Formula, Symmetry, Theory, ρλ along the worst axis [×10⁻¹⁶ Ω m²]
Ba₂Pt₃AuZn₄, No. 115, DFT-r2SCAN, 40.8